[r2SCAN+SOC] Cu4CdZnSn2S8 (P-42m) (remark: The undoped crystal's own electrons and holes change the coefficient by 10 μV/K or more up to 10¹⁹ per cm³ at 600 K and up to 10²⁰ at 900 K, and the second set's often at heavier doping and lower temperature too. Those values, of which some even have their sign reversed, hang on the gap, and on giving electrons and holes the same relaxation time. r2SCAN usually makes a gap too narrow. HSE06 gives these bands a gap of 1.13 eV): equilibrium electron-hole pair density of the undoped crystal at 300 K = 1.9e+16 per cm³, equilibrium electron-hole pair density of the undoped crystal at 600 K = 1.2e+18 per cm³, equilibrium electron-hole pair density of the undoped crystal at 900 K = 6.9e+18 per cm³
[r2SCAN+SOC] ZnPd2PtO6 (Cmmm, no. 65) (remark: The undoped crystal's own electrons and holes change the coefficient by 10 μV/K or more up to 10²⁰ per cm³ at 300 K, up to 10²¹ at 600 K and up to 10²¹ at 900 K, and the second set's often at heavier doping and lower temperature too. Those values hang on the overlap, and on giving electrons and holes the same relaxation time. r2SCAN can close a real gap): equilibrium electron-hole pair density of the undoped crystal at 300 K = 7e+19 per cm³, equilibrium electron-hole pair density of the undoped crystal at 600 K = 2.6e+20 per cm³, equilibrium electron-hole pair density of the undoped crystal at 900 K = 5.1e+20 per cm³
[r2SCAN+SOC] PbO2 (plumbic oxide) (Pnma, no. 62) (remark: The undoped crystal's own electrons and holes change the coefficient by 10 μV/K or more up to 10²¹ per cm³ at 300 K, up to 10²¹ at 600 K and up to 10²¹ at 900 K, and the second set's often at heavier doping and lower temperature too. Those values, of which some even have their sign reversed, hang on the overlap, and on giving electrons and holes the same relaxation time. r2SCAN can close a real gap): equilibrium electron-hole pair density of the undoped crystal at 300 K = 1.7e+19 per cm³, equilibrium electron-hole pair density of the undoped crystal at 600 K = 4.2e+19 per cm³, equilibrium electron-hole pair density of the undoped crystal at 900 K = 8e+19 per cm³
[r2SCAN+SOC] half-Heusler HoPtSb (remark: The undoped crystal's own electrons and holes change the coefficient by 10 μV/K or more up to 10¹⁹ per cm³ at 600 K and up to 10¹⁹ at 900 K, and the second set's often at heavier doping and lower temperature too. Those values hang on the gap, and on giving electrons and holes the same relaxation time. In the DFT code and without spin-orbit coupling, HSE06 gives these bands a gap of 0.74 eV): equilibrium electron-hole pair density of the undoped crystal at 300 K = 4.4e+16 per cm³, equilibrium electron-hole pair density of the undoped crystal at 600 K = 1e+18 per cm³, equilibrium electron-hole pair density of the undoped crystal at 900 K = 6.7e+18 per cm³
[HSE06+SOC] CoAuS2 (P6_3/mmc, no. 194): equilibrium electron-hole pair density of the undoped crystal at 600 K = 1.3e+15 per cm³, equilibrium electron-hole pair density of the undoped crystal at 900 K = 1.2e+17 per cm³
[r2SCAN+SOC] La2Ag2O2SeS (P4mm): equilibrium electron-hole pair density of the undoped crystal at 900 K = 2.1e+15 per cm³
[HSE06+SOC] Sr3Ge2N2 (P2_1/m, no. 11): equilibrium electron-hole pair density of the undoped crystal at 300 K = 3.6e+21 per cm³, equilibrium electron-hole pair density of the undoped crystal at 600 K = 3.6e+21 per cm³, equilibrium electron-hole pair density of the undoped crystal at 900 K = 3.6e+21 per cm³
[HSE06+SOC] InSiTe (R-3m, no. 166): equilibrium electron-hole pair density of the undoped crystal at 600 K = 9.7e+15 per cm³, equilibrium electron-hole pair density of the undoped crystal at 900 K = 2.9e+17 per cm³
[r2SCAN+SOC] InS (indium(II) sulfide) (R3m, no. 160): equilibrium electron-hole pair density of the undoped crystal at 900 K = 1.3e+16 per cm³
[HSE06+SOC] Hg2CdTeSe2 (Cmc2_1, no. 36): equilibrium electron-hole pair density of the undoped crystal at 300 K = 6e+15 per cm³, equilibrium electron-hole pair density of the undoped crystal at 600 K = 3.3e+17 per cm³, equilibrium electron-hole pair density of the undoped crystal at 900 K = 1.7e+18 per cm³
[r2SCAN+SOC] Tb2SnS5 (Pbam) (remark: The undoped crystal's own electrons and holes change the coefficient by 10 μV/K or more up to 10¹⁹ per cm³ at 600 K and up to 10²⁰ at 900 K, and the second set's often at heavier doping and lower temperature too. Those values, of which some even have their sign reversed, hang on the gap, and on giving electrons and holes the same relaxation time. r2SCAN usually makes a gap too narrow. In the DFT code and without spin-orbit coupling, HSE06 gives these bands a gap of 0.93 eV): equilibrium electron-hole pair density of the undoped crystal at 300 K = 1.9e+15 per cm³, equilibrium electron-hole pair density of the undoped crystal at 600 K = 6e+17 per cm³, equilibrium electron-hole pair density of the undoped crystal at 900 K = 5.7e+18 per cm³
[HSE06] KSmTe2 (R-3m, no. 166): equilibrium electron-hole pair density of the undoped crystal at 900 K = 1.1e+15 per cm³